LaTiRh in P4/nmm by r²SCAN -> magnitude of the Ti quadrupole coupling constant 20.2 MHz, frequency of the uppermost Ti NQR line 4.33 MHz, V<sub>zz</sub> at the Rh nucleus 3.68 ×10²¹ V/m², EFG asymmetry parameter η at the Rh site 0.00
LaPdBi in P6<sub>3</sub>mc by r2SCAN+rVV10 -> magnitude of the Pd quadrupole coupling constant 61.7 MHz, frequency of the uppermost Pd NQR line 18.5 MHz, V<sub>zz</sub> at the Bi nucleus 3.31 ×10²¹ V/m², EFG asymmetry parameter η at the Bi site 0.00, magnitude of the Bi quadrupole coupling constant 33.7 MHz, frequency of the uppermost Bi NQR line 5.62 MHz
V<sub>2</sub>Co<sub>2</sub>Zn in P4/mbm by r²SCAN -> magnitude of the Co quadrupole coupling constant 28.1 MHz, frequency of the uppermost Co NQR line 5.98 MHz, V<sub>zz</sub> at the Zn nucleus 4.54 ×10²¹ V/m², EFG asymmetry parameter η at the Zn site 0.00, magnitude of the Zn quadrupole coupling constant 13.4 MHz, frequency of the uppermost Zn NQR line 4.01 MHz
MgAg<sub>2</sub>Ga<sub>4</sub> in Imm2 by r²SCAN -> magnitude of the Ga quadrupole coupling constant 13.5 MHz, frequency of the uppermost Ga NQR line 6.92 MHz
RbNiCr<sub>2</sub>O<sub>8</sub> in P-3 by r2SCAN+U -> magnitude of the Ni quadrupole coupling constant 18.9 MHz, frequency of the uppermost Ni NQR line 9.45 MHz, V<sub>zz</sub> at the Cr nucleus 0.88 ×10²¹ V/m², EFG asymmetry parameter η at the Cr site 0.91, magnitude of the Cr quadrupole coupling constant 3.18 MHz, frequency of the uppermost Cr NQR line 1.79 MHz
Nb5AlSb2 in I4/mcm by r²SCAN -> magnitude of the Sb quadrupole coupling constant 193 MHz, frequency of the uppermost Sb NQR line 56.3 MHz
Sr<sub>2</sub>IrBiN in P4/mmm by r2SCAN+rVV10 -> magnitude of the Bi quadrupole coupling constant 740 MHz, frequency of the uppermost Bi NQR line 123 MHz, V<sub>zz</sub> at the N nucleus -5.97 ×10²¹ V/m², EFG asymmetry parameter η at the N site 0.00, magnitude of the N quadrupole coupling constant 2.95 MHz, frequency of the uppermost N NQR line 2.21 MHz
Mg<sub>2</sub>Rh<sub>5</sub>PtB<sub>2</sub> in P4/mbm by r²SCAN -> magnitude of the B quadrupole coupling constant 0.524 MHz, frequency of the uppermost B NQR line 0.276 MHz
Cs<sub>2</sub>NbI<sub>4</sub>Br<sub>2</sub> in I4/mmm by r2SCAN+rVV10 -> magnitude of the Nb quadrupole coupling constant 54.7 MHz, frequency of the uppermost Nb NQR line 9.12 MHz, V<sub>zz</sub> at the I nucleus 29.0 ×10²¹ V/m², EFG asymmetry parameter η at the I site 0.28, magnitude of the I quadrupole coupling constant 483 MHz, frequency of the uppermost I NQR line 143 MHz
Sr<sub>2</sub>YbSbBr<sub>3</sub> in P4/mmm by r2SCAN+rVV10 -> magnitude of the Sb quadrupole coupling constant 61.3 MHz, frequency of the uppermost Sb NQR line 18.4 MHz
RbSrMnCl<sub>5</sub> in C2/c by r2SCAN+U+rVV10 -> magnitude of the Sr quadrupole coupling constant 47.8 MHz, frequency of the uppermost Sr NQR line 7.96 MHz, V<sub>zz</sub> at the Mn nucleus 1.86 ×10²¹ V/m², EFG asymmetry parameter η at the Mn site 0.57, magnitude of the Mn quadrupole coupling constant 14.9 MHz, frequency of the uppermost Mn NQR line 4.22 MHz
Pd<sub>2</sub>Pt<sub>9</sub>In in P4/mmm by r²SCAN -> magnitude of the In quadrupole coupling constant 15.1 MHz, frequency of the uppermost In NQR line 2.51 MHz